Simulation summary

When Ga$_{4}$Sb$_{3}$As (I$\bar{4}$2m) is calculated with Meep, on r2SCAN+rVV10 with the gap of HSE06, the contrast of the reticle's dense line/space pattern is 91.6 % and the mask-induced best-focus difference between two pitches is 12.9 nm. We ran Meep, on r2SCAN+rVV10 on La$_{5}$Te$_{7}$ (C2/m) and found that its contrast of the reticle's dense line/space pattern is 94.1 % and its mask-induced best-focus difference between two pitches is 8.2 nm.